Y3MgRhIr2Zn2 in #38 by DFT (r2SCAN) → energy above hull (E_hull) 7 meV atom⁻¹, cohesive energy 4.81 eV/atom, total density of states (TDOS) at EF 0.48 per eV per atom, γ_band 10.08 mJ/(mol K²), density 8.68 g/cm³, formation energy E_f calculated with spin–orbit coupling (SOC) -0.715 eV/atom
Mn5(PO4)2(P2O7)2 in #14 by r2SCAN+U → energy above hull (E_hull) 43 meV atom⁻¹, total density of states (TDOS) at EF 0.11 per eV per atom, γ_band 8.6 mJ/(mol K²), density 3.09 g/cm³
CuInTiTe3 in Cmcm by r2SCAN+rVV10 → energy above hull (E_hull) 83 meV atom⁻¹, cohesive energy 3.68 eV/atom, total density of states (TDOS) at EF 0.16 per eV per atom, γ_band 2.22 mJ/(mol K²), density 6.67 g/cm³, formation energy E_f calculated with spin–orbit coupling (SOC) -0.471 eV/atom
HfPd5Sn in #123 by DFT (r2SCAN) → energy above hull (E_hull) 24 meV atom⁻¹, cohesive energy 5.01 eV/atom, total density of states (TDOS) at EF 0.20 per eV per atom, γ_band 3.36 mJ/(mol K²), density 11.43 g/cm³, formation energy E_f calculated with spin–orbit coupling (SOC) -0.703 eV/atom
Zr3Rh2IrZn3 in #189 by DFT (r2SCAN) → energy above hull (E_hull) 97 meV atom⁻¹, cohesive energy 5.05 eV/atom, total density of states (TDOS) at EF 0.69 per eV per atom, γ_band 14.58 mJ/(mol K²), density 9.50 g/cm³, formation energy E_f calculated with spin–orbit coupling (SOC) -0.661 eV/atom
Y3Rh4 in #148 by DFT (r2SCAN) → energy above hull (E_hull) 80 meV atom⁻¹, cohesive energy 5.63 eV/atom, total density of states (TDOS) at EF 0.54 per eV per atom, γ_band 8.89 mJ/(mol K²), density 8.54 g/cm³
Sc2HfZrAs4 in #10 by DFT (r2SCAN) → energy above hull (E_hull) 17 meV atom⁻¹, cohesive energy 5.36 eV/atom, total density of states (TDOS) at EF 0.42 per eV per atom, γ_band 8.00 mJ/(mol K²), density 6.78 g/cm³, formation energy E_f calculated with spin–orbit coupling (SOC) -1.414 eV/atom
SrPt4Ge2 in P42/mnm by DFT (r2SCAN) → energy above hull (E_hull) 23 meV atom⁻¹, cohesive energy 5.31 eV/atom, total density of states (TDOS) at EF 0.41 per eV per atom, γ_band 6.72 mJ/(mol K²), density 13.54 g/cm³, formation energy E_f calculated with spin–orbit coupling (SOC) -0.675 eV/atom
Y5AuSe4 in #87 by DFT (r2SCAN) → energy above hull (E_hull) 4 meV atom⁻¹, cohesive energy 5.25 eV/atom, total density of states (TDOS) at EF 0.27 per eV per atom, γ_band 6.4 mJ/(mol K²), density 6.48 g/cm³, formation energy E_f calculated with spin–orbit coupling (SOC) -1.846 eV/atom
YbBeH4 in #15 by DFT (r2SCAN) → energy above hull (E_hull) 0.0 meV atom⁻¹, cohesive energy 2.98 eV/atom, total density of states (TDOS) at EF 0.10 per eV per atom, γ_band 1.38 mJ/(mol K²), density 5.81 g/cm³, formation energy E_f calculated with spin–orbit coupling (SOC) -0.448 eV/atom
Ti6AgBi2 in P-62m by DFT (r2SCAN) → energy above hull (E_hull) 143 meV atom⁻¹, cohesive energy 3.99 eV/atom, total density of states (TDOS) at EF 0.76 per eV per atom, γ_band 16.11 mJ/(mol K²), density 7.78 g/cm³, formation energy E_f calculated with spin–orbit coupling (SOC) -0.016 eV/atom
MnPt5Zn2 in #139 by DFT (r2SCAN) → energy above hull (E_hull) 32 meV atom⁻¹, cohesive energy 4.86 eV/atom, total density of states (TDOS) at EF 0.59 per eV per atom, γ_band 11.20 mJ/(mol K²), density 16.49 g/cm³, formation energy E_f calculated with spin–orbit coupling (SOC) -0.515 eV/atom
La2MgAg in #123 by DFT (r2SCAN) → energy above hull (E_hull) 19 meV atom⁻¹, cohesive energy 3.30 eV/atom, total density of states (TDOS) at EF 0.88 per eV per atom, γ_band 8.32 mJ/(mol K²), density 5.77 g/cm³
Au5Al2Bi in Immm by DFT (r2SCAN) → energy above hull (E_hull) 66 meV atom⁻¹, cohesive energy 3.51 eV/atom, total density of states (TDOS) at EF 0.34 per eV per atom, γ_band 6.32 mJ/(mol K²), density 13.15 g/cm³, formation energy E_f calculated with spin–orbit coupling (SOC) -0.173 eV/atom
NiPt5 in C2/m by DFT (r2SCAN) → energy above hull (E_hull) 2 meV atom⁻¹, cohesive energy 5.58 eV/atom, total density of states (TDOS) at EF 0.90 per eV per atom, γ_band 12.78 mJ/(mol K²), density 19.39 g/cm³, formation energy E_f calculated with spin–orbit coupling (SOC) -0.059 eV/atom
Cu3Ag in Imma by DFT (r2SCAN) → energy above hull (E_hull) 87 meV atom⁻¹, cohesive energy 3.55 eV/atom, total density of states (TDOS) at EF 0.28 per eV per atom, γ_band 2.60 mJ/(mol K²), density 9.58 g/cm³
K3Li2CuF9 in #164 by DFT (r2SCAN) → energy above hull (E_hull) 28 meV atom⁻¹, cohesive energy 3.73 eV/atom, total density of states (TDOS) at EF 0.65 per eV per atom, γ_band 22.9 mJ/(mol K²), density 3.27 g/cm³
Sr2Pt7In12 in #174 by DFT (r2SCAN) → energy above hull (E_hull) 31 meV atom⁻¹, cohesive energy 4.11 eV/atom, total density of states (TDOS) at EF 0.32 per eV per atom, γ_band 15.5 mJ/(mol K²), density 10.64 g/cm³, formation energy E_f calculated with spin–orbit coupling (SOC) -0.646 eV/atom
Gd2Bi2O7 in #227 by DFT (r2SCAN) → energy above hull (E_hull) 117 meV atom⁻¹, cohesive energy 5.18 eV/atom, total density of states (TDOS) at EF 0.49 per eV per atom, γ_band 12.8 mJ/(mol K²), density 8.65 g/cm³, formation energy E_f calculated with spin–orbit coupling (SOC) -2.135 eV/atom
K2CrNpSe4 in #10 by r2SCAN+rVV10 → energy above hull (E_hull) 72 meV atom⁻¹, cohesive energy 4.06 eV/atom, total density of states (TDOS) at EF 0.24 per eV per atom, γ_band 4.48 mJ/(mol K²), density 5.28 g/cm³, formation energy E_f calculated with spin–orbit coupling (SOC) -1.379 eV/atom
ScTaB4 in P6/mmm by DFT (r2SCAN) → energy above hull (E_hull) 11 meV atom⁻¹, cohesive energy 7.06 eV/atom, total density of states (TDOS) at EF 0.13 per eV per atom, γ_band 1.92 mJ/(mol K²), density 7.89 g/cm³, formation energy E_f calculated with spin–orbit coupling (SOC) -0.935 eV/atom
PtCuAu6 in P4/mmm by DFT (r2SCAN) → energy above hull (E_hull) 49 meV atom⁻¹, cohesive energy 3.76 eV/atom, total density of states (TDOS) at EF 0.29 per eV per atom, γ_band 5.52 mJ/(mol K²), density 18.06 g/cm³, formation energy E_f calculated with spin–orbit coupling (SOC) -0.001 eV/atom
Pd5Pt2Cu5 in #12 by DFT (r2SCAN) → energy above hull (E_hull) 36 meV atom⁻¹, cohesive energy 4.37 eV/atom, total density of states (TDOS) at EF 0.73 per eV per atom, γ_band 20.6 mJ/(mol K²), density 12.55 g/cm³, formation energy E_f calculated with spin–orbit coupling (SOC) -0.090 eV/atom
NiPt6Ge in Fmmm by DFT (r2SCAN) → energy above hull (E_hull) 77 meV atom⁻¹, cohesive energy 5.46 eV/atom, total density of states (TDOS) at EF 0.75 per eV per atom, γ_band 14.08 mJ/(mol K²), density 18.33 g/cm³, formation energy E_f calculated with spin–orbit coupling (SOC) -0.117 eV/atom